First-principles data

Q: What does DFT (r2SCAN) give for Ca₂GeN₄Ti (space group #82)?
A: The conventional cell volume (16 atoms) is 221.9 Å³ and the volume per atom is 13.87 Å³.

Q: What does GAM give for La₃S₂Se (space group #164)?
A: The conventional cell volume is 167.1 Å³ and the number of atoms in the cell is 6.

Task: estimate the DFT-PBEsol result for Al₂Cu₃Hf₂Rh (space group #156).
Answer: conventional cell volume (Z = 1) 121.5 Å³ and volume per atom 15.18 Å³

Task: estimate the DFT (r2SCAN) result for GeMoY (space group #129).
Answer: conventional cell volume 119.3 Å³ and number of atoms in the cell 6

Task: estimate the PET-OMat-S (machine-learned potential) result for AsCuLa (space group #63).
Answer: conventional cell volume (Z = 4) 259.3 Å³ and volume per atom 21.61 Å³

Q: What does DFT (r2SCAN) give for Bi₂Gd (space group #129)?
A: The conventional cell volume is 185.9 Å³ and the number of atoms in the cell is 6.

Task: estimate the EAM (force field) result for CoFe₂Ni₂Pd₃ (space group #160).
Answer: conventional cell volume (hexagonal axes, Z = 3) 307.1 Å³

Q: What does DFT-PBEsol give for La₃NNi (space group #62)?
A: The conventional cell volume (20 atoms) is 452.0 Å³.

Task: estimate the DFT (r2SCAN) result for AgLa (space group #62).
Answer: conventional cell volume (8 atoms) 229.0 Å³ and volume per atom 28.62 Å³

Q: What does DFT-PBEsol give for AgS₂Sc (space group #160)?
A: The conventional cell volume (hexagonal axes) is 240.4 Å³ and the number of formula units Z is 3.

Q: What does MACE-MPA-0 (machine-learned potential) give for O₆Pb₂TaZr (space group #123)?
A: The conventional cell volume is 142.7 Å³ and the number of atoms in the cell is 10.

Task: estimate the Stillinger-Weber (force field) result for CdS₂Zn (space group #156).
Answer: conventional cell volume 177.2 Å³, number of formula units Z 2 and volume per atom 22.14 Å³